Simulation summary

* AgGa2O2(PO4) (C2/c): r²SCAN electron band mass 0.41 mₑ
* tantalum palladium selenide Ta2Pd3Se8 (Pbam), point defect Mo_Ta: r²SCAN with HSE06 band edges (remark: further charges may be stable) (+1/0) level relative to the valence band maximum 0.80 eV, donor ionization energy (+1/0) 0.43 eV
* Rb4PaU3S12 (Im-3m): r²SCAN+rVV10 occupation n_4p per Rb atom 6.0, VBM-referenced center of mass of the occupied Rb 4p partial DOS -10.13 eV, occupation n_6d per Pa atom 2.8, occupation n_5f per Pa atom 1.7, VBM-referenced center of mass of the occupied Pa 5f partial DOS -1.65 eV, occupation n_6d per U atom 2.7
* V4W5Mo (P4/mmm): r²SCAN lightness (L*) 80, redness (a*) 1, b* 1, CIELAB chroma C* 2
* potassium manganese(II) phosphate (P-1): r²SCAN+U minimum phosphorus–oxygen bond distance d_min 1.54 Å, minimum manganese–oxygen bond distance d_min 2.03 Å, minimum potassium–oxygen bond distance d_min 2.66 Å
* copper mercury tin sulfide Cu2HgSnS4 (I-42m), biaxially strained by +1.5% in the (001) plane: MACE-MPA-0 (machine-learned potential) frequency of the lowest Γ-point optical mode (negative values denote imaginary frequencies) 45.31 cm⁻¹
* LiHgPO4 (P-421m), holes: HSE06 + SOC thermoelectric power (TEP) at 600 K with doping of 1e+18 per cubic centimetre 777 μV/K, thermoelectric power (TEP) at 600 K with doping of 1e+19 per cubic centimetre 578 μV/K, thermoelectric power (TEP) at 600 K with doping of 1e+20 per cubic centimetre 380 μV/K, thermoelectric power (TEP) at 600 K with doping of 1e+21 per cubic centimetre 185 μV/K
* cesium thulium telluride Cs3Tm11Te18 (C2/m): r²SCAN+rVV10 minimum thulium–tellurium bond distance d_min 2.95 Å, minimum cesium–tellurium bond distance d_min 3.84 Å
* Fe-Sn compound Fe3Sn2 (Pnma): r²SCAN electronic density of states N(E_F) with SO coupling 0.43 per eV per atom
* manganese iron fluoride MnFe2F8 (I-42m): r²SCAN+U energy above the convex hull 31 meV per atom, crystal density 4.23 g cm⁻³
* BiCuPdSe3 (P212121), Se vacancy, site 4a at 0.23 0.13 0.91: r²SCAN with HSE06 band edges (remark: further charges may be stable) zero-phonon line for electron capture in charge state +1 0.71 eV, relaxation energy E_rel (electron capture, initial charge +1) 0.46 eV, avg. phonon energy (e⁻ capture at q = +1) 5 meV, lower limit on the Huang–Rhys factor for electron capture by a center of charge +1 93.8, classical electron capture barrier for charge state +1 0.03 eV
* CaTe(100) covered by TiTe2(0001): r²SCAN+rVV10 (remark: this method failed a lab check: work of separation) work of separation (WoS) 0.314 J m-2
* Zr6ZnO (P-1): r²SCAN crystal density 6.67 g cm⁻³, ΔE vs. competing phases 80 meV per atom, N(E_F) 0.61 per eV per atom
* Nb-Fe-Ru-Pt compound NbFeRuPt (Pmmm): r²SCAN + SOC m_orb(Pt) for M ∥ b 0.013 μB
* Fe3BO6 (Pnma): r²SCAN+U C44 107 GPa, C55 85.5 GPa, C66 86.5 GPa
* spinel zinc gallium oxide (Fd-3m): r²SCAN magnetization M 0.00 μB per atom
* monoclinic HfO2 (P21/c), Mg on Hf's site next to Nb on Hf's site: HSE06 (remark: the host may rearrange around Mg_Hf–Nb_Hf(+1)) pair binding energy for (Mg_Hf-Nb_Hf) (q = +1) from Mg_Hf (q = 0) + Nb_Hf (q = +1) (energy released on pairing) 0.24 eV
* BaSnO3 (R-3), at 5 GPa: rSCAN calculated E_g 3.68 eV; vs experimental value: BaSnO3 (perovskite, Pm-3m) at ambient pressure: band gap 3.0 eV (approximate)
* strontium calcium fluoride Sr2CaF6 (Immm): r²SCAN shifted to the HSE06 gap direct absorption onset at α = 1 μm⁻¹ 9.27 eV, calculated absorption edge offset above E_g 0.20 eV, direct absorption onset at α = 10 μm⁻¹ 9.79 eV, absorption coefficient at 589 nm from direct transitions 0.00 per μm, ideal solar cell efficiency for a 0.5 μm thick absorber with direct absorption only 0.0 %
* strontium lanthanum silicide Sr2LaSi4 (Immm): r²SCAN, for its lowest face surface energy γ 0.43 J m-2, work function 1.98 eV
* Mn-Pd-In compound MnPd2In (Fm-3m), biaxially strained by +3% in the (001) plane: HSE06 calculated E_g 0.00 eV
* PtTi3S8 (R-3m): r²SCAN+rVV10 calculated E_g 0.31 eV
* A15 trivanadium silicide (Pm-3n): B3LYP elastic modulus C33 263 GPa, elastic modulus C44 39.9 GPa, elastic modulus C66 39.9 GPa; vs experimental value: C44 77.1 GPa (A15, single crystal, 77 K)
* Y-In compound Y3In (P63/mmc): r²SCAN density of states at the Fermi energy 0.76 per eV per atom
* As2Ba3Mn2Te2(10-17) surface (R-3m): r²SCAN surface energy σ 0.30 J m-2
* As2MnO4 (P42/mbc), at T = 600 K: r²SCAN+U heat-carrier mean free path (median) 10 nm, median group speed of heat-conducting phonon modes 2.4 km/s, τ_median of heat-conducting phonons 3.7 ps
* calcium scandium gallium sulfide Ca2ScGaS5 (Cmc21), electrons in the conduction band: HSE06 + SOC peak τ-scaled power factor σS²/τ at 300 K 4.4 ×10¹⁰ W/(m K² s), peak τ-scaled power factor σS²/τ at 600 K 12 ×10¹⁰ W/(m K² s), peak τ-scaled power factor σS²/τ at 900 K 18 ×10¹⁰ W/(m K² s)
* Bi2GeSe4 (R-3m), holes: r²SCAN + SOC (remark: The undoped crystal's own electrons and holes change the coefficient by 10 μV/K or more up to 10¹⁹ per cm³ at 600 K and up to 10²⁰ at 900 K, and the second set's often at heavier doping and lower temperature too. Those values hang on the gap, and on giving electrons and holes the same relaxation time. r2SCAN usually makes a gap too narrow. HSE06 gives these bands a gap of 0.33 eV) peak τ-scaled power factor σS²/τ at 300 K 30 ×10¹⁰ W/(m K² s), peak τ-scaled power factor σS²/τ at 600 K 71 ×10¹⁰ W/(m K² s), peak τ-scaled power factor σS²/τ at 900 K 92 ×10¹⁰ W/(m K² s)
* Pt5Cd (Cmmm): PBEsol frequency of the lowest Γ-point optical mode (negative values denote imaginary frequencies) 94.67 cm⁻¹
* cesium barium fluoride CsBaF3 (R3c), with the lattice vectors of FrBaF3: PET-MAD-S 1.6 (machine-learned potential) frequency of the lowest Γ-point optical mode (negative values denote imaginary frequencies) 43.62 cm⁻¹
* lanthanum chromium germanide LaCrGe3 (P63/mmc): r²SCAN + SOC magnetic anisotropy energy density 0.23 MJ/m³, magneto-crystalline anisotropy energy E_MCA 0.14 meV per magnetic atom
* Y-Pt-In compound Y3Pt8In (R3m): r²SCAN interband contribution to ε_2 at 0.5 eV 67, interband contribution to ε_2 at 0.75 eV 41, interband contribution to ε_2 at 1 eV 26, interband contribution to ε_2 at 1.25 eV 22, interband contribution to ε_2 at 1.5 eV 24, interband contribution to ε_2 at 2 eV 28